Calculations on wurtz-stannite Ag2CdGeS4 with r²SCAN yield a Fröhlich-model mass m* of valence-band holes of 0.87 m_0 and a m_e* (Fröhlich model) of 0.17 m_0.

Calculations on Li6WN4 (space group P4_2/nmc) with r²SCAN yield a Fröhlich-model mass m* of valence-band holes of 2.0 m_0 and a m_e* (Fröhlich model) of 1.9 m_0.